Within PBEsol+DMFT, Cr2Ir (Fd-3m, cubic) is found to have a γ of 6.762 mJ/(mol K²).